Simulation summary

DFT-PBEsol gives Mn2CoO3 (space group P-3m1) a conventional cell volume (Z = 1) of 57.98 Å³.
DFT (LDA) gives Cs2NaAlBrF5 (space group I4mm) a conventional cell volume of 375.5 Å³ and a number of formula units Z of 2.
DFT (LDA) predicts that BaIn4Ga3 (space group P4/mmm) has a conventional cell volume (8 atoms) of 194.2 Å³.
r2SCAN+rVV10 predicts that NbC2H6SeCl5 (space group Cmc21) has a volume of the conventional unit cell (60 atoms) of 1016 Å³.
DFT-HSE06 predicts that PdTl2Cl6 (space group Fm-3m) has a unit-cell volume of 995.4 Å³ and a number of atoms in the cell of 36.
DFT-r2SCAN gives Nb3Mo2Re3 (space group R32) a volume of the conventional unit cell (hexagonal axes) of 391.9 Å³ and a number of atoms in the cell of 24.
DFT-r2SCAN predicts that La3IrC4 (space group C2/m) has a volume of the conventional unit cell of 288.8 Å³ and a number of formula units Z of 2.
r2SCAN+SOC predicts that Ir2Cu (space group I4/mmm) has a unit-cell volume (6 atoms) of 81.18 Å³.
DFT-r2SCAN predicts that Mn3Ni (space group Pmmn) has a cell volume of 104.6 Å³ and a number of atoms in the cell of 8.
SevenNet-l3i5 (machine-learned potential) gives TiPtSi (space group Pnma) a volume of the conventional unit cell of 180.0 Å³ and a number of formula units Z of 4.
DFT-HSE06 gives V (space group Fddd) a volume of the unit cell (8 atoms) of 106.0 Å³.
DFT-HSE06 gives Zn4SnPbGe2As8 (space group C2) a unit cell volume (32 atoms) of 775.0 Å³.
DFT-PBEsol predicts that BaAgAs (space group P63/mmc) has a conventional cell volume (Z = 2) of 160.2 Å³.
MACE-MPA-0 (machine-learned potential) predicts that Sc4Rh2CuZn (space group R-3m) has a unit-cell volume (hexagonal axes) of 416.0 Å³, a number of formula units Z of 3 and a volume per atom of 17.33 Å³.
PBEsol+D3(BJ) gives Cd4STe3 (space group P3m1) a volume of the unit cell of 242.5 Å³ and a number of atoms in the cell of 8.
DFT-r2SCAN gives K3CeF7 (space group Cm) a volume of the unit cell of 417.6 Å³, a number of atoms in the cell of 22 and a volume per atom of 18.98 Å³.
r2SCAN+U gives Ba2Cu2O5 (space group Pna21) a unit cell volume (Z = 4) of 606.6 Å³.
DFT-PBE predicts that Ba2OTe (space group P4/nmm) has a cell volume (8 atoms) of 261.6 Å³.
LAK predicts that MnPSe3 (space group R-3) has a unit cell volume (hexagonal axes, 30 atoms) of 760.8 Å³.
PET-OMAD-S (machine-learned potential) gives Al2B2N3P (space group Amm2) a unit cell volume of 158.4 Å³ and a number of formula units Z of 2.
DFT-r2SCAN predicts that SrGaAl (space group P-6m2) has a volume of the conventional unit cell (3 atoms) of 80.34 Å³.
DFT-r2SCAN gives gamma-Ni a unit cell volume (4 atoms) of 42.06 Å³.
DFT (LDA) predicts that Cd2ZnS2Te (space group I-4m2) has a conventional cell volume (Z = 2) of 293.4 Å³ and a volume per atom of 24.45 Å³.
MACE-MPA-0 (machine-learned potential) gives Pb3ZnSe3Te (space group Pm) a cell volume V (8 atoms) of 286.7 Å³.